Ag$_{5}$(PO$_{4}$)F$_{2}$ (space group Amm2) | r2SCAN+SOC (remark: The undoped crystal's own electrons and holes change the coefficient by 10 μV/K or more up to 10¹⁸ per cm³ at 300 K, up to 10¹⁹ at 600 K and up to 10²⁰ at 900 K, and the second set's often at heavier doping and lower temperature too. Those values, of which some even have their sign reversed, hang on the gap, and on giving electrons and holes the same relaxation time. r2SCAN usually makes a gap too narrow. HSE06 gives these bands a gap of 1.47 eV) | undoped conductivity over relaxation time (300 K): 0.0033 ×10¹⁸ per Ω m s | undoped conductivity over relaxation time (600 K): 0.27 ×10¹⁸ per Ω m s | undoped conductivity over relaxation time (900 K): 1.4 ×10¹⁸ per Ω m s
Ca$_{3}$Ge$_{2}$As$_{4}$ (space group P2$_{1}$/c), p-type carriers | HSE06 | highest power factor over relaxation time (with a coefficient of at least 100 microvolt per K, 300 K): 3.0 ×10¹⁰ W/(m K² s) | highest power factor over relaxation time (with a coefficient of at least 100 microvolt per K, 600 K): 7.6 ×10¹⁰ W/(m K² s)
clinopyroxene CaZnGe$_{2}$O$_{6}$, point defect Eu$_{\mathrm{Ca}}$, in the growth that favours it most | r2SCAN with HSE06 band edges | formation energy with Fermi level at valence band top (charge +1): -2.69 eV | formation energy with Fermi level at valence band top (charge 0): 0.31 eV | formation energy with Fermi level at valence band top (charge -1): 5.12 eV
dolomite (CaMg(CO$_{3}$)$_{2}$) | PBEsol, at the ground state's structure | estimated depth of Ce³⁺'s 5d level below the conduction band: 1.31 eV
TiAsTe (space group Immm) | r2SCAN | mean phonon frequency (Ti): 235 cm-1 | mean phonon frequency (As): 162 cm-1 | mean phonon frequency (Te): 127 cm-1
MgLi$_{2}$GeSe$_{4}$ (space group I$\bar{4}$2m) | HSE06 | computed band gap: 2.75 eV
MoTi5C4Si2 (space group P3m1) | SCAN | density of states within about 0.4 eV of the Fermi level: 0.300 states/eV per atom
Ta7Fe6 (space group R-3m) | r2SCAN | sizes of spin moments (with spin-orbit coupling, Fe): 2.29 μB
Ta$_{2}$CrFe (space group Fm$\bar{3}$m) | r2SCAN | sizes of spin moments (with spin-orbit coupling, Cr): 0.13 μB | sizes of spin moments (with spin-orbit coupling, Fe): 0.66 μB
Rb$_{4}$Y$_{3}$PaSe$_{8}$ (space group R$\bar{3}$m) | r2SCAN+rVV10 | volume: 30.4 Å³/atom
CrFe$_{2}$Ir (space group I$\bar{4}$m2) | r2SCAN+SOC | orbital moments (spins along c, Cr): 0.002 μB
NiInTiS$_{3}$ (space group P2$_{1}$/m) | HSE06 | sizes of the largest moments within atomic spheres (Ni): 0.96 μB
La$_{4}$Ir$_{2}$Sn (space group Cmcm) | r2SCAN | states at the Fermi level: 0.75 per eV per atom
L12 TiIr$_{3}$ | LDA | lowest optical phonon at the zone centre (negative if imaginary): 134.8 cm⁻¹
Li$_{2}$CuNbS$_{4}$ (space group Pmn2$_{1}$) | r2SCAN shifted to the HSE06 gap | computed onset above band gap: 0.00 eV | onset of direct absorption at 10 per μm: 2.54 eV | direct absorption at 589 nm: 0.00 per μm | efficiency of an ideal solar cell 0.5 μm thick by direct absorption: 13.3 %
K$_{3}$Y$_{2}$InS$_{6}$ (space group C2/m) | r2SCAN+SOC | valence spin splitting: 0.00 meV | valence spin splitting coefficient α: 0.00 eV Å | conduction spin splitting: 0.00 meV | conduction spin splitting coefficient α: 0.00 eV Å
CuAl0.5B0.5Se2 (space group I-42d), random alloy | HSE06 | computed band gap with spin-orbit coupling: 2.47 eV
Ti12AlSn3 (space group Pmmm) | r2SCAN | formation energy: -0.31 eV/atom
ScMnP (space group P$\bar{6}$2m) | r2SCAN | unscreened plasma energy of free electrons: 1.92 eV | least unscreened plasma energy over polarisations: 1.38 eV | lowest plasmon: 18.10 eV | sunlight absorbed by an opaque piece: 51 % | daylight through a 10 nm film: 29 % | width of hyperbolic range: 0.00 eV
InGaAs (In fraction 0.8125)/InAs heterostructure on InAs(001) | HSE06+SOC | electron barrier from the first layer into the second: -0.018 eV | hole barrier from the first layer into the second: 0.056 eV | computed first layer's gap: 0.262 eV | computed second layer's gap: 0.300 eV
β-Ga$_{2}$O$_{3}$ (space group C2/m), Ti$_{\mathrm{Ga}}$-C$_{\mathrm{O}}$ pair | r2SCAN (remark: the host may rearrange around C_O–Ti_Ga(+5); C_O–Ti_Ga(+5) may not be converged) | binding energy (positive if they attract) (C_O(+4) + Ti_Ga(+1) → C_O–Ti_Ga(+5)): -1.71 eV
Pb$_{3}$Sn$_{3}$S$_{4}$Se$_{2}$ (space group P3m1) | PBEsol | volume: 25.5 Å³/atom
LaAg$_{2}$BiO$_{2}$Se$_{2}$ (space group P4mm) | r2SCAN | gap slope with pressure: 66.9 meV/GPa | computed gap slope with log volume: -4.92 eV | computed least direct gap slope with log volume: -4.41 eV | hydrostatic bulk modulus: 73.5 GPa
RbTl2ZnBr5 (space group I4/mcm) | r2SCAN+rVV10 | volume: 31.5 Å³/atom
C$_{5}$H$_{6}$N$_{3}$NaO$_{7}$ (space group P2$_{1}$/m) | r2SCAN+rVV10 | electron mass (along b): 1.3 m_e | electron mass (at 3° from the normal to the ab plane): 9.0 m_e | electron mass (at 3° from a): 25 m_e
SmZn12 (space group I4/mmm) | r2SCAN | highest mode slope: 5.3 cm-1/GPa | highest mode Gruneisen parameter: 1.92 | least Gruneisen parameter of modes from 50 cm-1: 1.5 | bulk modulus: 93 GPa
Be$_{2}$PN$_{3}$ (space group Cmc2$_{1}$) | r2SCAN | electron density of states mass: 0.59 m_e | effective density of conduction states at 300 K: 1.1e+19 per cm³ | distance to the next conduction band: 0.30 eV | hole mass: 1.0 m_e | hole density of states mass: 1.6 m_e | effective density of valence states at 300 K: 5.1e+19 per cm³
ZrIn$_{2}$ (space group I4$_{1}$/amd) | r2SCAN | absorption of a small sphere in water (400 to 700 nm): 12 μm²/μm³ | absorption of a small sphere in water (700 to 1350 nm): 4.8 μm²/μm³
h-BN (space group P63/mmc), Al on B's site next to N on B's site | HSE06 (remark: shallow levels aren't counted) | highest stable charge: 2 e
Al$_{2}$At$_{3}$ (space group I4$_{1}$/amd), on the lattice of Tl2At3 | PET-MAD-S 1.6 (machine-learned potential) | lowest optical phonon at the zone centre (negative if imaginary): -118.7 cm⁻¹
Ta$_{2}$VRh (space group P4/mmm) | HSE06 | formation energy: -0.42 eV/atom
K$_{3}$NpMo$_{2}$O$_{10}$ (space group P$\bar{1}$) | r2SCAN | formation energy: -2.52 eV/atom